Computed values

- PbSb2O6-type SrSb2O6 (P-31m): Boltzmann equation in r2SCAN ratio of κL in the most conductive direction to that in the least conductive at room temperature (Boltzmann transport, r²SCAN) 2.66, lowest principal lattice thermal conductivity at room temperature from the phonon Boltzmann equation with r2SCAN force constants 4.89 W m-1 K-1, mean relative phonon linewidth at room temperature (r2SCAN) 1.0 %, average κL at room temperature (BTE, r2SCAN) 10.29 W m-1 K-1